DFT results

r²SCAN predicts that La5RuS4 [I4/m] has a unit cell volume (Z = 2) of 521.8 Å³.
rVV10 predicts that HSbSe [P-1, triclinic] has a unit cell volume (6 atoms) of 139.2 Å³.
PET-OMAD-S (machine-learned potential) predicts that ClHf2PSi2 [P4mm, tetragonal] has a cell volume V (6 atoms) of 99.11 Å³ and a volume per atom of 16.52 Å³.
SevenNet-0 (machine-learned potential) gives Ca3STe2 [P-3m1, trigonal] a conventional cell volume of 178.0 Å³ and a number of atoms in the cell of 6.